DFT results

When the Ba-Mg-In compound Ba5MgIn2 (space group I4/mcm, no. 140) is calculated with r2SCAN, the states at the Fermi level per eV per atom of its element (Ba 5d) is 0.69, the states at the Fermi level per eV per atom of its element (In 5s) is 0.019 and the states at the Fermi level per eV per atom of its element (In 5p) is 0.95.
We ran MS1 on ordered Cs0.75Rb0.25Br (space group Cmmm, no. 65) and found that its volume is 48.8 Å³ per atom.